With HSE06, we obtain for a titanium-on-strontium antisite (Ti_Sr) in Ruddlesden-Popper Sr2TiO4 (remark: further charges may be stable) a charge-state transition level (+2/+1) referenced to the VBM of 3.50 eV and a charge-state transition level (+2/+1) under the CBM of 0.01 eV.
With r2SCAN with HSE06 band edges, we obtain for a nitrogen interstitial (N_i) in SrSi7N10 in Pc a charge-state transition level (+2/+1) referenced to the VBM of 1.19 eV, a charge-state transition level (+2/+1) under the CBM of 4.13 eV, a charge-state transition level (+1/0) referenced to the VBM of 1.60 eV, a charge-state transition level (+1/0) under the CBM of 3.73 eV, a charge-state transition level (0/-1) referenced to the VBM of 2.85 eV and a charge-state transition level (0/-1) under the CBM of 2.47 eV.
Calculations on an iodine-for-selenium substitution (I_Se) in OsSbSe in P2_1/c with HSE06 yield a charge-state transition level (+1/0) referenced to the VBM of 1.18 eV, a charge-state transition level (+1/0) under the CBM of 0.61 eV, a charge-state transition level (0/-1) referenced to the VBM of 1.22 eV and a charge-state transition level (0/-1) under the CBM of 0.57 eV.
With r2SCAN with HSE06 band edges, we obtain for interstitial H in Ga3AlP4 in P-43m a charge-state transition level (+1/-1) referenced to the VBM of 1.30 eV and a charge-state transition level (+1/-1) under the CBM of 0.99 eV.
Calculations on a nitrogen-for-sulfur substitution (N_S) in GeAsS in Pnna with r2SCAN+rVV10 with HSE06 band edges yield a charge-state transition level (0/-1) referenced to the VBM of 0.89 eV and a charge-state transition level (0/-1) under the CBM of 1.70 eV.
With DD-RSH-CAM, we obtain for a fluorine-for-sulfur substitution (F_S) in NbS3 in P2_1/c (4e site (0.13, 0.07, 0.92)) (remark: further charges may be stable) a charge-state transition level (0/-1) referenced to the VBM of 0.81 eV and a charge-state transition level (0/-1) under the CBM of 0.31 eV.
Calculations on O on Te's site in rock-salt PbTe in Fm-3m with r2SCAN+rVV10 with HSE06 band edges yield a charge-state transition level (0/-2) referenced to the VBM of 1.02 eV and a charge-state transition level (0/-2) under the CBM of 0.13 eV.
With HSE06, we obtain for Cd vacancy in Cd2TeSe in I-42d a charge-state transition level (+2/0) referenced to the VBM of 0.36 eV, a charge-state transition level (+2/0) under the CBM of 1.11 eV, a charge-state transition level (0/-2) referenced to the VBM of 0.79 eV and a charge-state transition level (0/-2) under the CBM of 0.68 eV.
Calculations on a dysprosium-for-sodium substitution (Dy_Na) in Na2HfSi2O7 in P-1 (Wyck. 2i, x/a = 0.26, y/b = 0.15, z/c = 0.51) with HSE06 (remark: further charges may be stable; 4f levels left out) yield a charge-state transition level (+2/0) referenced to the VBM of 5.60 eV and a charge-state transition level (+2/0) under the CBM of 0.88 eV.
Calculations on Be vacancy in chalcopyrite BeSnAs2 in I-42d with r2SCAN with HSE06 band edges yield a charge-state transition level (-1/-2) referenced to the VBM of 0.57 eV and a charge-state transition level (-1/-2) under the CBM of 0.76 eV.
Calculations on a copper vacancy (V_Cu) in La3CuSnSe7 in P6_3 with HSE06 (remark: further charges may be stable) yield a charge-state transition level (+1/-1) referenced to the VBM of 0.22 eV and a charge-state transition level (+1/-1) under the CBM of 1.96 eV.
With HSE06, we obtain for a sulfur interstitial (S_i) in MgSc2S4 in Fd-3m (remark: further charges may be stable) a charge-state transition level (+2/0) referenced to the VBM of 0.48 eV and a charge-state transition level (+2/0) under the CBM of 2.15 eV.
With HSE06, we obtain for a zinc-for-yttrium substitution (Zn_Y) in a-Y2O3 (site average) (remark: this method failed its lab check; a learned potential made the glass) a charge-state transition level (0/-1) referenced to the VBM of 0.87 eV and a charge-state transition level (0/-1) under the CBM of 4.33 eV.
Calculations on a nickel-for-silicon substitution (Ni_Si) in 21R-SiC (site 3a: 0 0 0.24) with HSE06 yield a charge-state transition level (+1/0) referenced to the VBM of 0.46 eV, a charge-state transition level (+1/0) under the CBM of 2.28 eV, a charge-state transition level (0/-1) referenced to the VBM of 1.15 eV, a charge-state transition level (0/-1) under the CBM of 1.59 eV, a charge-state transition level (-1/-2) referenced to the VBM of 2.41 eV and a charge-state transition level (-1/-2) under the CBM of 0.33 eV.
With HSE06, we obtain for a phosphorus-for-carbon substitution (P_C) in rhombohedral B4C (site 3a: 0 0 0) a charge-state transition level (+1/0) referenced to the VBM of 1.50 eV and a charge-state transition level (+1/0) under the CBM of 1.03 eV.
With HSE06, we obtain for an oxygen-for-chlorine substitution (O_Cl) in ordered Hg0.25Cd0.75Cl2 in R-3m (18h position, fractional coordinates 0.16, 0.84, 0.58) a charge-state transition level (+2/+1) referenced to the VBM of 0.02 eV, a charge-state transition level (+2/+1) under the CBM of 3.76 eV, a charge-state transition level (+1/0) referenced to the VBM of 1.43 eV, a charge-state transition level (+1/0) under the CBM of 2.35 eV, a charge-state transition level (0/-1) referenced to the VBM of 1.75 eV and a charge-state transition level (0/-1) under the CBM of 2.03 eV.
Calculations on a magnesium-for-gallium substitution (Mg_Ga) in Ga2GeSe in I-42d with HSE06 (remark: further charges may be stable) yield a charge-state transition level (0/-1) referenced to the VBM of 0.49 eV and a charge-state transition level (0/-1) under the CBM of 0.71 eV.
Calculations on F on O's site in SrCu2O2 in I41/amd with r2SCAN with HSE06 band edges yield a charge-state transition level (+1/0) referenced to the VBM of 1.92 eV, a charge-state transition level (+1/0) under the CBM of 1.27 eV, a charge-state transition level (0/-1) referenced to the VBM of 2.10 eV and a charge-state transition level (0/-1) under the CBM of 1.09 eV.
Calculations on Si on As's site in Ta4Co5As5 in I-4 (site 8g at 0.09 0.21 0.75) with HSE06 yield a charge-state transition level (+1/0) referenced to the VBM of 0.77 eV, a charge-state transition level (+1/0) under the CBM of 1.12 eV, a charge-state transition level (0/-1) referenced to the VBM of 1.14 eV and a charge-state transition level (0/-1) under the CBM of 0.75 eV.
With HSE06, we obtain for interstitial N in amorphous HfAl2O5 (mean over sites) (remark: this method failed its lab check; a learned potential made the glass) a charge-state transition level (0/-3) referenced to the VBM of 2.96 eV and a charge-state transition level (0/-3) under the CBM of 2.77 eV.
Calculations on an oxygen interstitial (O_i) in monoclinic LaTaO4 with r2SCAN with HSE06 band edges (remark: further charges may be stable) yield a charge-state transition level (0/-2) referenced to the VBM of 2.54 eV and a charge-state transition level (0/-2) under the CBM of 2.49 eV.
Calculations on a vacancy–germanium defect pair (V_N–Ge_Al) in wurtzite AlN with r2SCAN (remark: Ge_Al–v_N(-4) may not be converged; a lower state of Ge_Al–v_N(-3) may be missing) yield a charge-state transition level (-3/-4) referenced to the VBM of 4.90 eV.
Calculations on O on N's site in Mg2TaN3 in C2/m (site 8j at 0.25 0.17 0.27) with r2SCAN with HSE06 band edges (remark: further charges may be stable) yield a charge-state transition level (+1/0) referenced to the VBM of 2.13 eV and a charge-state transition level (+1/0) under the CBM of 0.00 eV.
With r2SCAN with HSE06 band edges, we obtain for a selenium interstitial (Se_i) in ordered ZnTe0.125Se0.875 in F-43m a charge-state transition level (+2/+1) referenced to the VBM of 0.10 eV, a charge-state transition level (+2/+1) under the CBM of 2.03 eV, a charge-state transition level (+1/0) referenced to the VBM of 0.27 eV and a charge-state transition level (+1/0) under the CBM of 1.86 eV.